First-principles data

Q: What does r²SCAN+rVV10 give for TiRu (100) on a CaO (100) substrate?
A: The shortest film–substrate distance is 2.37 Å and the interfacial dipole is 2.19 eV.

Q: What does r²SCAN+rVV10 give for Bi2La2Ca [P4/mbm]?
A: The average Bader charge of La is 1.29 e and the average Bader charge of Bi is -1.72 e.

Q: What does r2SCAN meta-GGA give for Ga4NSb2As [I-42m]?
A: The ρ is 5.764 g/cm³, the average distance from each atom to its closest neighbor is 2.233 Å, the lattice constant a is 5.637 Å, the c is 11.08 Å and the mean nearest-neighbour (NN) distance of antimony for a coordination number of 4 is 2.592 Å.

Q: What does r²SCAN + SOC give for negative charge carriers (e⁻) in AgSrSeF [P4/nmm]?
A: The Seebeck coefficient S at T = 600 K and doping concentration 1e+18 cm⁻³ is -435 μV/K, the Seebeck coefficient S at T = 600 K and doping concentration 1e+19 cm⁻³ is -243 μV/K and the Seebeck coefficient S at T = 600 K and doping concentration 1e+20 cm⁻³ is -89 μV/K.

Task: estimate the r2SCAN meta-GGA result for TaSr2KO5 [Immm].
Answer: bandgap pressure coefficient α_P 5.8 meV/GPa, calculated band-gap deformation potential dE_g/d ln V -0.60 eV, calculated slope of the minimum direct gap vs. ln(V/V_0) -0.49 eV and modulus of hydrostatic compression 104 GPa

Task: estimate the r²SCAN+rVV10 result for the (001) facet of FeTe2 [C2/m].
Answer: E_surf 0.25 J/m2

Q: What does DFT (PBEsol) give for Ga5PBi3Sb [Imm2]?
A: The calculated bandgap is 0.00 eV.

Q: What does r²SCAN+rVV10 give for GaSr4P4 [P4_2/nmc]?
A: The G-modulus is 26.8 GPa, the E-modulus is 68.6 GPa, the Poisson's coefficient ν is 0.28, the ρ is 3.72 g/cm³, the modulus of hydrostatic compression is 51.6 GPa and the A_U is 0.35.

Task: estimate the r2SCAN meta-GGA result for V8Ta3Hf [P3m1].
Answer: principal EFG component V_zz at the Hf site 3.65 ×10²¹ V/m², EFG asymmetry parameter η at the Hf site 0.00, Hf NQCC (absolute value) 297 MHz and max. NQR freq. (Hf) 63.7 MHz

Task: estimate the r²SCAN+U result for VRhO4 [Cmm2].
Answer: G-modulus 71 GPa and E-modulus 193 GPa

Q: What does r²SCAN+rVV10 give for NpBi3Cs3Se8 [R-3m]?
A: The Bi NQCC (absolute value) is 85.6 MHz and the max. NQR freq. (Bi) is 14.1 MHz.

Q: What does r2SCAN meta-GGA give for Pt9TaMg2 [P4/mmm]?
A: The average Bader charge of Mg is 1.66 e, the average Bader charge of Ta is 1.88 e and the average Bader charge of Pt is -0.58 e.